{"formula": "lanthanum pyrosilicate", "sg": "Pnma, #62", "xc": "HSE06 hybrid DFT", "conventional cell volume [Å³]": 645.9, "number of formula units Z": 4, "volume per atom [Å³]": 14.68}
{"formula": "Hf₃Zr₂Se₁₀", "sg": "P3̄m1, #164", "xc": "PBE+D3(BJ)", "conventional cell volume [Å³]": 364.9, "number of formula units Z": 1}